BaAgPS$_{4}$ (#82) / HSE / photon energy at which the absorption coefficient reaches 10 μm⁻¹ 4.199 eV / reflectance (589 nm) 12.80 % / index of refraction n for 589 nm light 2.114 / extinction coefficient k at 589 nm 0.000 / index of refraction n for 193 nm light 2.334 / extinction coefficient k at 193 nm 1.212
CuGa$_{2}$PSe$_{2}$ (#119) / r²SCAN / photon energy at which the absorption coefficient reaches 10 μm⁻¹ 1.929 eV / reflectance (589 nm) 30.00 % / index of refraction n for 589 nm light 3.306 / extinction coefficient k at 589 nm 0.591 / index of refraction n for 193 nm light 2.135 / extinction coefficient k at 193 nm 2.345
calcium gallium oxide Ca$_{3}$Ga$_{2}$O$_{6}$ (#139), uniaxial strain ε = +2% along [100] / TASK / photon energy at which the absorption coefficient reaches 10 μm⁻¹ 6.007 eV / reflectance (589 nm) 8.169 % / index of refraction n for 589 nm light 1.800 / extinction coefficient k at 589 nm 0.000 / index of refraction n for 193 nm light 2.061 / extinction coefficient k at 193 nm 0.185
cadmium arsenide CdAs$_{2}$ (#98), +2% biaxial strain parallel to (110), zero out-of-plane strain / mBEEF / photon energy at which the absorption coefficient reaches 10 μm⁻¹ 1.720 eV / reflectance (589 nm) 42.92 % / index of refraction n for 589 nm light 4.523 / extinction coefficient k at 589 nm 1.093 / index of refraction n for 193 nm light 1.270 / extinction coefficient k at 193 nm 2.169
cadmium iodide CdI$_{3}$ (#5), biaxially strained by +0.8% in the (100) plane / mBEEF / photon energy at which the absorption coefficient reaches 10 μm⁻¹ 2.585 eV / reflectance (589 nm) 18.76 % / index of refraction n for 589 nm light 2.528 / extinction coefficient k at 589 nm 0.000 / index of refraction n for 193 nm light 2.108 / extinction coefficient k at 193 nm 0.559
Sr$_{2}$BiSbO$_{6}$ (#148), constrained to the Ca$_{2}$BiSbO$_{6}$ lattice / B3PW91 / photon energy at which the absorption coefficient reaches 10 μm⁻¹ 4.640 eV / reflectance (589 nm) 12.24 % / index of refraction n for 589 nm light 2.076 / extinction coefficient k at 589 nm 0.000 / index of refraction n for 193 nm light 2.545 / extinction coefficient k at 193 nm 0.809
YAgF4 (P4/mmm) / TASK / photon energy at which the absorption coefficient reaches 10 μm⁻¹ 8.122 eV / reflectance (589 nm) 3.682 % / index of refraction n for 589 nm light 1.475 / extinction coefficient k at 589 nm 0.000 / index of refraction n for 193 nm light 1.603 / extinction coefficient k at 193 nm 0.025